DFT results

compound; space group; method; B_0 [GPa]
tetragonal BiLaOTe₂; P4/nmm; r2SCAN+rVV10; 54
tetragonal Al₂Pd₈Se; P4/mmm; r2SCAN; 164
AgCu5; Cmmm; PET-OMat-S (machine-learned potential); 132
orthorhombic PdCoCuO₄; Imma; r2SCAN+U; 194
Pd13Ga5; C2/m; r2SCAN; 169
Mo3Au; Pm-3n; HSE06; 271
tetragonal Ti₃Te₂; I4/mmm; r2SCAN; 39
rhombohedral Pt₂Zr₂Mg₃; R-3m; r2SCAN; 100
AlMo₂C MAX phase; -; r2SCAN; 209
triclinic BaZn₃N₃H₆ClF₄; P1; r2SCAN; 18
hexagonal ordered TaTe₁.₅Se₀.₅; P-6m2; r2SCAN+rVV10; 39
hexagonal HgKSb; P6₃/mmc; r2SCAN+rVV10; 26
orthorhombic Co₅BaP₃; Cmcm; r2SCAN; 153
tetragonal BiPd₅Te; P4/mmm; r2SCAN; 125
trigonal InLu₃Mg₂; P-3m1; MACE-MPA-0 (machine-learned potential); 52
tetragonal Pd₂BaAs₂; I4/mmm; r2SCAN; 82